First-principles data

r2SCAN predicts that orthorhombic Mn2Pd5Sn [Pbam, No. 55] has a magnitude of the Mn spin magnetic moment with spin-orbit coupling of 4.24 Bohr magnetons.
r2SCAN predicts that PdPt2Ag [R-3m] has a magnitude of the Pd spin magnetic moment with spin-orbit coupling of 0.33 Bohr magnetons and a total ms (with SOC) of 0.50 μB per formula unit.
r2SCAN gives tetragonal MnNiPt6 [P4/mmm, No. 123] a magnitude of the Mn spin magnetic moment with spin-orbit coupling of 4.06 Bohr magnetons and a magnitude of the Ni spin magnetic moment with spin-orbit coupling of 0.93 Bohr magnetons.
r2SCAN+U+rVV10 predicts that monoclinic MgCrSnCl6 [Cc, No. 9] has a magnitude of the Cr spin magnetic moment with spin-orbit coupling of 3.44 Bohr magnetons and a total ms (with SOC) of 4.00 μB per formula unit.
r2SCAN gives CrRh9Pt2 [P4/mmm] a magnitude of the Cr spin magnetic moment with spin-orbit coupling of 2.54 Bohr magnetons and a total ms (with SOC) of 1.09 μB per formula unit.
r2SCAN+rVV10 predicts that KSr2NpCl8 [Pmmm] has a magnitude of the Np spin magnetic moment with spin-orbit coupling of 3.62 Bohr magnetons and a total ms (with SOC) of 3.88 μB per formula unit.
r2SCAN gives monoclinic Fe2Pt4Cu3 [C2/m, No. 12] a magnitude of the Fe spin magnetic moment with spin-orbit coupling of 3.37 Bohr magnetons, a magnitude of the Pt spin magnetic moment with spin-orbit coupling of 0.28 Bohr magnetons and a total ms (with SOC) of 7.65 μB per formula unit.
r2SCAN+U gives double perovskite La2NiPtO6 a magnitude of the Ni spin magnetic moment with spin-orbit coupling of 1.67 Bohr magnetons.
r2SCAN+U gives trigonal Ra3CoNb2O9 [P-3m1, No. 164] a magnitude of the Co spin magnetic moment with spin-orbit coupling of 2.67 Bohr magnetons.
r2SCAN predicts that trigonal SrMnPuO6 [P-31c, No. 163] has a magnitude of the Mn spin magnetic moment with spin-orbit coupling of 2.44 Bohr magnetons, a magnitude of the Pu spin magnetic moment with spin-orbit coupling of 1.91 Bohr magnetons and a total ms (with SOC) of 4.88 μB per formula unit.
r2SCAN+rVV10 predicts that trigonal U2H2Br3Cl [P3m1, No. 156] has a magnitude of the U spin magnetic moment with spin-orbit coupling of 2.19 Bohr magnetons.
r2SCAN+U predicts that Ce2PuO4Te [P4/mmm] has a magnitude of the Ce spin magnetic moment with spin-orbit coupling of 0.81 Bohr magnetons, a magnitude of the Pu spin magnetic moment with spin-orbit coupling of 3.77 Bohr magnetons and a total ms (with SOC) of 5.84 μB per formula unit.
r2SCAN predicts that monoclinic Na2NpF6 [C2, No. 5] has a magnitude of the Np spin magnetic moment with spin-orbit coupling of 2.46 Bohr magnetons.
r2SCAN predicts that tetragonal ScVAu4 [P4/mmm, No. 123] has a magnitude of the V spin magnetic moment with spin-orbit coupling of 2.22 Bohr magnetons.
r2SCAN+rVV10 predicts that Cs2PuO2Br4 [C2/m] has a magnitude of the Pu spin magnetic moment with spin-orbit coupling of 1.50 Bohr magnetons and a total ms (with SOC) of 1.87 μB per formula unit.
r2SCAN predicts that trigonal CsRbOsF6 [P312, No. 149] has a magnitude of the Os spin magnetic moment with spin-orbit coupling of 0.96 Bohr magnetons and a total ms (with SOC) of 1.88 μB per formula unit.
r2SCAN+U predicts that triclinic CsIn2PuBr6 [P1, No. 1] has a magnitude of the Pu spin magnetic moment with spin-orbit coupling of 4.65 Bohr magnetons and a total ms (with SOC) of 4.86 μB per formula unit.
r2SCAN predicts that Ca2VPt3Si4 [P-4m2] has a magnitude of the V spin magnetic moment with spin-orbit coupling of 1.86 Bohr magnetons.
r2SCAN+rVV10 predicts that monoclinic PbPdNpSe3 [P2_1/m, No. 11] has a magnitude of the Np spin magnetic moment with spin-orbit coupling of 3.19 Bohr magnetons.
r2SCAN+U gives triclinic CaNpO2(SeO3)2 [P-1, No. 2] a magnitude of the Np spin magnetic moment with spin-orbit coupling of 0.73 Bohr magnetons.
r2SCAN gives orthorhombic Ni14PtCu [Amm2, No. 38] a magnitude of the Pt spin magnetic moment with spin-orbit coupling of 0.28 Bohr magnetons and a total ms (with SOC) of 10.60 μB per formula unit.
r2SCAN+rVV10 predicts that monoclinic Na3Sr2UTe6 [C2/m, No. 12] has a magnitude of the U spin magnetic moment with spin-orbit coupling of 1.53 Bohr magnetons.
r2SCAN gives ThCo2GeC [Cmcm] a magnitude of the Co spin magnetic moment with spin-orbit coupling of 0.82 Bohr magnetons.
r2SCAN+U gives trigonal CsRbUCl6 [P-31c, No. 163] a magnitude of the U spin magnetic moment with spin-orbit coupling of 1.77 Bohr magnetons and a total ms (with SOC) of 1.90 μB per formula unit.